[r2SCAN+U] Mo2NbO6 [No. 102]: Nb 4d orbital occupancy per atom = 2.5, Nb 4d-band center vs. VBM (occupied states) = -5.53 eV, Mo 4d orbital occupancy per atom = 3.9, Mo 4d-band center vs. VBM (occupied states) = -3.53 eV, O 2p orbital occupancy per atom = 4.9, O 2p-band center vs. VBM (occupied states) = -4.36 eV
[r2SCAN meta-GGA] AgSr8 [No. 139]: interstitial electron count per f.u. = 0.25
[r2SCAN+rVV10] WMo3Te6Se2 [P3m1]: N(EF) with SOC = 0.014 per eV per atom
[EAM (force field)] Ni12PtFe3 [No. 123]: bulk modulus B0 = 172 GPa
[r2SCAN meta-GGA] SnNbO4 [Cm]: theoretical band-gap energy = 1.27 eV
[r2SCAN+rVV10 with HSE06 band edges] HfO2(111) (Fm-3m)/GaN(110) (F-43m) heterojunction: Ev(film) - Ev(substrate) = -1.10 eV, Ec(film) - Ec(substrate) = 1.33 eV [measured: the interface of GaN with HfO2: valence band offset = 0.5 eV (GaN's edge is the higher, ALD HfO2, XPS), conduction band offset = 1.7 eV (HfO2's edge is the higher, ALD HfO2, XPS)]
[r2SCAN meta-GGA] Sn3Si5C3Ge5 [Pm], neutral C-on-Ge antisite (site 2 of 5), 32-atom cell: DOS within ~0.4 eV of EF = 0.091 states/eV per atom
[r2SCAN meta-GGA] VMn7Co4Zn2Ga2 [P-42m], (211) surface: specific surface energy = 2.13 J m⁻²